Simulation summary

According to vdW-DF, Na3VO4 (P-43m) has a volume of the unit cell (Z = 1) of 125.5 Å³ and a volume per atom of 15.68 Å³.
At the MACE-MPA-0 (machine-learned potential) level, monoclinic SnGe2SiO8 (C2) shows a unit cell volume of 406.1 Å³ and a number of formula units Z of 2.
According to EAM (force field), rhombohedral Ni-Cu compound Ni2Cu3 (R-3m) has a volume of the unit cell (hexagonal axes, 15 atoms) of 171.6 Å³ and a volume per atom of 11.44 Å³.
At the DFT-r2SCAN level, Rb2Cs2Au8AsP3 (C222) shows a unit cell volume (32 atoms) of 1068 Å³.
At the DFT-r2SCAN level, monoclinic CsK2Ac3Te6 (cesium potassium actinium telluride) (C2/m) shows a unit cell volume of 1050 Å³, a number of formula units Z of 2 and a volume per atom of 43.74 Å³.
At the DFT-r2SCAN level, tetragonal Sr-Al compound SrAl2 (P4/nmm) shows a unit cell volume of 157.8 Å³ and a number of formula units Z of 2.
According to DFT-PBEsol, CsSnClBr2 (Pmmm) has a volume of the unit cell (Z = 1) of 177.4 Å³.
At the r²SCAN+rVV10 level, tetragonal ThAsSe (P4/nmm) shows a volume of the conventional unit cell (Z = 2) of 144.8 Å³.
At the r²SCAN+D4 level, triclinic P2H9Cl7 (P1) shows a conventional cell volume (18 atoms) of 334.4 Å³ and a volume per atom of 18.58 Å³.
According to DFT-HSE06, Ni16InTi7O32 (P-43m) has a unit cell volume of 584.1 Å³ and a number of formula units Z of 1.
At the DFT-PBE level, ZrBr (P21/m) shows a unit cell volume of 408.8 Å³ and a number of formula units Z of 8.
According to DFT-r2SCAN, β-W has a unit-cell volume (8 atoms) of 129.5 Å³.
According to DFT-r2SCAN, orthorhombic Mn-Ru-Ga compound MnRu5Ga6 (Immm) has a cell volume (Z = 2) of 326.9 Å³.
According to rev-vdW-DF2, tetragonal RhZr3Te2 (rhodium zirconium telluride) (P4mm) has a unit-cell volume of 136.9 Å³ and a number of atoms in the cell of 6.
According to DFT-r2SCAN, rhombohedral V2Nb2MoWP6 (R3) has a conventional cell volume (hexagonal axes) of 525.9 Å³ and a number of formula units Z of 3.
At the GFN1-xTB (tight binding) level, trigonal SnC3Si12 (P3m1) shows a cell volume of 288.4 Å³, a number of atoms in the cell of 16 and a volume per atom of 18.02 Å³.
At the DFT-r2SCAN level, orthorhombic Cs2Cu7Nb3Te12 (cesium copper niobium telluride) (Imm2) shows a cell volume V (48 atoms) of 1497 Å³.
At the r²SCAN+rVV10 level, tetragonal TaW2As (tantalum tungsten arsenide) (P4/nmm) shows a cell volume V (8 atoms) of 131.3 Å³.
At the DFT-HSE06 level, HfNbCoSi2 (C2/m) shows a conventional cell volume of 292.1 Å³ and a number of formula units Z of 4.
According to DFT-PBE, tetragonal Co-Cu-Al compound Co2Cu2Al (I4/mmm) has a volume of the unit cell (Z = 2) of 116.5 Å³.
At the DFT-PBEsol level, orthorhombic Ga3NP2 (C222) shows a cell volume (24 atoms) of 403.5 Å³.
At the DFT-r2SCAN level, YCoGa4 (Pmma) shows a unit cell volume (12 atoms) of 198.7 Å³ and a volume per atom of 16.56 Å³.
At the PET-OMat-S (machine-learned potential) level, orthorhombic In2Te3 (indium telluride) (Fdd2) (remark: doubtful: it relaxed to a cell whose proportions differ from the given one's by over 8%) shows a volume of the unit cell of 1289 Å³, a number of formula units Z of 8 and a volume per atom of 32.22 Å³.
According to SevenNet-l3i5 (machine-learned potential), tetragonal SnSiO4 (I4_1md) has a conventional cell volume of 248.3 Å³ and a number of formula units Z of 4.